Calculated properties

At the r2SCAN+rVV10 with independent particles and HSE06's gap, at long wavelengths level, Al3Br4GaI4In4Te8 (P3m1) shows a long-wavelength birefringence in the independent-particle approximation of 0.043 and a n(0) (IPA) of 2.41.
According to r2SCAN with HSE06 band edges, Li on Sr's site in SrCrO4 (I41/a) (in the growth that favours it most) has a defect formation energy ΔH_D,q (q = +1, E_F = E_V) of 1.76 eV and a defect formation energy ΔH_D,q (q = -1, E_F = E_V) of 3.88 eV.